| Crystal | Space group | Theory | Remark | Result |
|---|---|---|---|---|
| CuSO4 | C2/c, No. 15 | PBEsol+SOC | - | net magnetic moment μ 0.17 Bohr magnetons per atom |
| Yb4OCl6 | P63mc | DFT (r2SCAN) | signs depend on the cell's orientation | piezoelectric constant e15 0.04 C/m2; piezoelectric constant e31 0.04 C/m2; piezoelectric constant e33 -0.11 C/m2 |